DFT results

DFT-r2SCAN run on Ca6Au5Bi (Cmmm) finished: volume of the unit cell (Z = 2) = 592.3 Å³, volume per atom = 24.68 Å³
DFT-r2SCAN run on Co (Im-3m) finished: volume of the unit cell = 21.94 Å³, number of atoms in the cell = 2, volume per atom = 10.97 Å³